According to r²SCAN+U+rVV10, MnCsGe2Br8 (space group P-1) has a Mn atomic magnetic moment μ(Mn) of 4.01 μ_B.